Computed values

DFT (r2SCAN) run on monoclinic Co₂PdPt₂ [No. 12] finished: net spin moment = 1.05 μB per atom
DFT (r2SCAN) run on orthorhombic ZnHfN [No. 51] finished: net spin moment = 0.00 μB per atom
DFT (r2SCAN) run on rhombohedral MnFeCo₄Ga₂ [No. 160], ε_biax = +3.6% in the (11-20) plane, all other strains zero finished: net spin moment = 1.32 μB per atom
DFT (r2SCAN) run on NaCa2PuO6 [P21/c] finished: net spin moment = 0.10 μB per atom
r2SCAN+U run on orthorhombic BaMoOF₄ [No. 57] finished: net spin moment = 0.29 μB per atom
DFT (r2SCAN) run on tetragonal Ca₂LaMg [No. 139] finished: net spin moment = 0.00 μB per atom
r2SCAN+rVV10 run on rhombohedral Mo₈BS₁₆Br₃ [No. 155] finished: net spin moment = 0.00 μB per atom
r2SCAN+rVV10 run on Ag2GaAlTe4 [I-4] finished: net spin moment = 0.00 μB per atom
TM run on Y2TiIn2 [Immm], on the lattice of Y2ScIn2 finished: net spin moment = 0.37 μB per atom
DFT (r2SCAN) run on Ca2Fe2As2N [C2/m] finished: net spin moment = 0.00 μB per atom
DFT (r2SCAN) run on DyIrInGa4 [P4/mmm] finished: net spin moment = 0.67 μB per atom
DFT (r2SCAN) run on monoclinic TbZrVO₆ [No. 5] (remark: 4f moments left out) finished: net spin moment = 0.00 μB per atom